Calculated properties

Mg10Os4SiH24 [I4/m], Li on Mg's site / r2SCAN, against HSE06's band edges / dopant acceptor level above the valence-band top: 0.71 eV / defect's deepest level, from the nearer band edge: 0.71 eV